DFT results

1. CsRbNiH4 (I-4m2), on the lattice of CsRbPdH4: HSE06+BSE energy of the lowest bright exciton 1.423 eV
2. KAgNaIrH6 (No. 216): G0W0+BSE energy of the lowest bright exciton 4.377 eV, refractive index at 589 nm with excitons 2.179